First-principles data

Formula	Space group	Theory	Remark	Result
Ca4PBiBrCl	P2/m, #10	PBEsol	-	cell volume V 226.6 Å³; number of atoms in the cell 8
diamond-cubic Ge	-	r²SCAN	-	cell volume V (8 atoms) 182.7 Å³
InB2P3	Cmcm, #63	rev-vdW-DF2	-	cell volume V (24 atoms) 450.3 Å³
A15 V3Pd	-	PBE	-	cell volume V 111.4 Å³; number of formula units Z 2; volume per atom 13.92 Å³
In6P2AsSb3	P3m1, #156	PET-OMat-S (machine-learned potential)	-	cell volume V (Z = 1) 382.7 Å³
zircon ThGeO4	-	r²SCAN	-	cell volume V 346.6 Å³; number of atoms in the cell 24
BeAl2S4	Fd-3m	r2SCAN+rVV10	-	cell volume V 914.5 Å³; number of formula units Z 8
Ag12InAu3	Fmm2	MACE-MPA-0 (machine-learned potential)	-	cell volume V 1167 Å³; number of atoms in the cell 64; volume per atom 18.24 Å³
Hg2TeO5	C2/c, #15	r²SCAN	-	cell volume V (Z = 4) 429.8 Å³
Y5AgZnBi	Fmmm	r²SCAN	-	cell volume V 1739 Å³; number of formula units Z 8; volume per atom 27.17 Å³
Al4Hf2C5	R-3m, #166	PET-MAD-S 1.6 (machine-learned potential)	-	cell volume V (hexagonal axes) 389.3 Å³; number of formula units Z 3; volume per atom 11.80 Å³
TiNi2In	Fm-3m	OFR2	-	cell volume V 220.7 Å³; number of formula units Z 4; volume per atom 13.80 Å³
SrAlSi3	I4mm, #107	r²SCAN	-	cell volume V 203.0 Å³; number of formula units Z 2
WPt2	Cmcm	r2SCAN+SOC	-	cell volume V 182.2 Å³; number of atoms in the cell 12
Hf2SnSb3	P-4m2, #115	PBEsol	-	cell volume V 139.0 Å³; number of atoms in the cell 6
RbVN2	Fd-3m, #227	vdW-DF3-opt2	-	cell volume V (Z = 8) 563.3 Å³
Ag4TiTe4	I-42m	r²SCAN	-	cell volume V (Z = 2) 529.0 Å³; volume per atom 29.39 Å³
MgCd4STe4	Cm, #8	r²SCAN	-	cell volume V 654.4 Å³; number of atoms in the cell 20
CsAsF4	P21, #4	r²SCAN	-	cell volume V (12 atoms) 241.8 Å³; volume per atom 20.15 Å³
TiCu	P4/mmm	PET-MAD-S 1.6 (machine-learned potential)	doubtful: it relaxed to a cell whose proportions differ from the given one's by over 8%	cell volume V (Z = 1) 27.93 Å³
RbAlSi	P63/mmc, #194	vdW-DF3-opt2	-	cell volume V (Z = 2) 179.9 Å³
Be2H3BO5	P1, #1	r2SCAN+D3(BJ)	-	cell volume V 88.78 Å³; number of atoms in the cell 11; volume per atom 8.071 Å³
Ba3In2As3P	Cm, #8	HSE06	-	cell volume V (Z = 2) 565.7 Å³
AgLiS	F-43m	PBE+D3(BJ)	-	cell volume V (Z = 4) 204.7 Å³